Computed values

r²SCAN gives La5Ir3In2 intermetallic (I213) a spectral reflectance R(λ) at 450 nm of 49 %, a spectral reflectance R(λ) at 550 nm of 45 %, a spectral reflectance R(λ) at 633 nm of 43 % and a spectral reflectance R(λ) at 650 nm of 43 %. r²SCAN predicts that Y6Si2AsSe3 (C2/m) has a spectral reflectance R(λ) at 450 nm of 32 %, a spectral reflectance R(λ) at 550 nm of 33 %, a spectral reflectance R(λ) at 633 nm of 35 % and a spectral reflectance R(λ) at 650 nm of 35 %.